Computed values

GeTi (Pm3̄m, no. 221) by BLYP => cell volume (2 atoms) 34.44 Å³, volume per atom 17.22 Å³